rhombohedral LiDyS2 in R-3m was studied in DFT-r2SCAN, where its constant-volume specific heat capacity at 298 K equals 0.395 J/g·K.
Within r2SCAN+U, layered perovskite dipotassium nickel tetrafluoride is found to have a constant-volume specific heat capacity at 298 K of 0.736 J/g·K.
Within r2SCAN+rVV10, orthorhombic lanthanum yttrium sulfide (LaYS3) in Pnma is found to have a constant-volume specific heat capacity at 298 K of 0.357 J/g·K.
monoclinic Mg3HfZr2N6 in C2/m was studied in DFT-r2SCAN, where its constant-volume specific heat capacity at 298 K equals 0.439 J/g·K.
Within r2SCAN+U, MgFeP4O12 in C2/c is found to have a constant-volume specific heat capacity at 298 K of 0.712 J/g·K.
triclinic K2SnSe3 in P-1 was studied in r2SCAN+rVV10, where its constant-volume specific heat capacity at 298 K equals 0.333 J/g·K.
Within r2SCAN+U, ErCrO4 in I41/a is found to have a constant-volume specific heat capacity at 298 K of 0.392 J/g·K.
monoclinic BYF (BaY2F8) in C2/m was studied in DFT-r2SCAN, where its constant-volume specific heat capacity at 298 K equals 0.513 J/g·K.
Sr2Ca2Bi2O in I4/mmm was studied in r2SCAN+rVV10, where its constant-volume specific heat capacity at 298 K equals 0.241 J/g·K.
Within r2SCAN+rVV10, Cd2Ge2As3P in C2 is found to have a constant-volume specific heat capacity at 298 K of 0.296 J/g·K.
Within DFT-r2SCAN, chalcopyrite CuGaSe2 in I-42d is found to have a constant-volume specific heat capacity at 298 K of 0.324 J/g·K.
Pb8MnSi6O21 in R-3c was studied in r2SCAN+U, where its constant-volume specific heat capacity at 298 K equals 0.297 J/g·K.
Within DFT-r2SCAN, rhombohedral Y2ZnTiO6 in R3 is found to have a constant-volume specific heat capacity at 298 K of 0.507 J/g·K.
Within r2SCAN+rVV10, trigonal Ca(SCN)2·4H2O in P3_221 is found to have a constant-volume specific heat capacity at 298 K of 1.23 J/g·K.
hexagonal manganese monoselenide (MnSe) in P6_3mc was studied in DFT-r2SCAN, where its constant-volume specific heat capacity at 298 K equals 0.354 J/g·K.
monoclinic Ag2MgP2S6 in C2/c was studied in r2SCAN+rVV10, where its constant-volume specific heat capacity at 298 K equals 0.478 J/g·K.
CsLuSe2 in R-3m was studied in r2SCAN+rVV10, where its constant-volume specific heat capacity at 298 K equals 0.209 J/g·K.
Within DFT-r2SCAN, monoclinic silver rhodanide (AgSCN) in C2/c is found to have a constant-volume specific heat capacity at 298 K of 0.472 J/g·K.
Within r2SCAN+U, rhombohedral ScIn2VO6 in R3 is found to have a constant-volume specific heat capacity at 298 K of 0.464 J/g·K.
K3GdV2O8 in P21/m was studied in DFT-r2SCAN, where its constant-volume specific heat capacity at 298 K equals 0.546 J/g·K.
triclinic FeIn2TeSe3 in P1 was studied in r2SCAN+rVV10, where its constant-volume specific heat capacity at 298 K equals 0.257 J/g·K.